cubic Ta$_{3}$Zr (Fm-3m) was studied in SevenNet-l3i5 (machine-learned potential), where its volume of the conventional unit cell (16 atoms) equals 310.6 Å³. Within AM05, tetragonal MgIn$_{2}$Te$_{4}$ (magnesium indium telluride) (I-4) is found to have a volume of the conventional unit cell (Z = 2) of 492.8 Å³. triclinic FeCuF$_{5}$ (P-1) was studied in r²SCAN, where its volume of the conventional unit cell (Z = 2) equals 165.2 Å³. monoclinic Al$_{2}$Cu$_{3}$Ni$_{2}$ (C2/m) was studied in r2SCAN+rVV10, where its volume of the conventional unit cell (14 atoms) equals 162.5 Å³.